Simulation summary

Within r2SCAN+rVV10 with HSE06 band edges, Cd vacancy in AgCd2InS4 in I-42m (in the growth that favours it most) (remark: further charges may be stable) is found to have an E_form at the VBM (q = +2) of 1.94 eV, an E_form at the VBM (q = 0) of 2.54 eV, an E_form at the VBM (q = -1) of 2.83 eV and an E_form at the VBM (q = -2) of 3.76 eV.
Within r2SCAN+U, AgV2(PO4)(P2O7) in C2/c is found to have a volume of 11.7 Å^3/atom.
LaIr2GaSi in I4mm was studied in DFT-r2SCAN, where its volume equals 18.2 Å^3/atom.
Within r2SCAN+U, NiPd2F8 in C2/m is found to have an average electron effective mass of 2.10 m_0.
Bi2ScGaO6 in P21/c was studied in DFT-r2SCAN, where its second-order elastic constant C44 equals 96.1 GPa, its second-order elastic constant C55 equals 86.0 GPa, its second-order elastic constant C66 equals 66.2 GPa, its second-order elastic constant C15 equals -5.1 GPa, its second-order elastic constant C25 equals -3.9 GPa and its second-order elastic constant C35 equals 10.8 GPa.
Within r2SCAN+rVV10 with HSE06 band edges, a substitutional Ag impurity at the Hg site in cinnabar (mercuric sulfide) is found to have a photoluminescence linewidth at 300 K for recombination of a conduction-band electron with the defect in charge state 0 of 0.30 eV.
Within r2SCAN shifted to the HSE06 gap, Sr2MgIrO6 in I4/m is found to have a refractive index in the long-wavelength limit of 2.47, an optical dielectric constant of 6.10, a refractive index at 589 nm of 3.22, a birefringence in the long-wavelength limit of 0.090, a birefringence at 589 nm of 0.393 and an energy at which direct absorption first reaches 1 per micrometre of 2.09 eV.
Within DFT-r2SCAN, CaCuNiGa2 in I-4m2 (remark: doubtful: two programs disagree under PBEsol) is found to have a lattice constant c of 9.893 Å.
indium monoxide in I4/mmm was studied in mBJ, where its calculated minimum direct gap minus fundamental gap with the modified Becke–Johnson potential equals 0.00 eV.
Within DFT (LDA), Ga2BPAs2 in Imm2 is found to have a hole effective mass (harmonic mean over directions) of 0.178 m_0.
Y4N2Se2S in C2/m was studied in DFT-r2SCAN, where its Y RMS displacement per axis at 0 K equals 0.037 Å, its N RMS displacement per axis at 0 K equals 0.055 Å, its Se RMS displacement per axis at 0 K equals 0.043 Å and its S RMS displacement per axis at 0 K equals 0.049 Å.
Within r2SCAN+rVV10, monoclinic Pd5B2(100) deposited on orthorhombic AlInN2(010) [wurtzite (10-10)] is found to have a smallest cross-interface atomic separation of 1.38 Å and an interfacial dipole energy of 0.42 eV.
Within DFT-r2SCAN, ordered PtSe0.25S0.75 in P-4m2 (T = 300 K) is found to have a median mean free path (MFP) of heat-conducting phonons of 160 nm, a v_median of heat-carrying phonons of 2.3 km s⁻¹ and a median phonon scattering time for heat-carrying modes of 64 ps.
Within a dielectric-dependent hybrid + SOC, KNbO3/LaAl0.25Sc0.75O3 on SrHfO3(001) is found to have a hole barrier from KNbO3 into LaAl0.25Sc0.75O3 of 0.296 eV, a calculated Eg(KNbO3) of 2.716 eV and a calculated Eg(LaAl0.25Sc0.75O3) of 6.186 eV.
Within DFT-PBE, cubic La2O3 in Ia-3 is found to have a lattice parameter along the a axis of 11.410 Å. As measured, it has a = 11.329 Å (cubic, powder, 298 K, minority phase in V-Fe-Ti-Cr-La alloy, 3 at% La, XRD Rietveld refinement).
Within DFT-r2SCAN, rhombohedral tricalcium silicate is found to have an effective mass of electrons in the (001) plane of 0.53 m_0 and an electron effective mass along c of 0.56 m_0.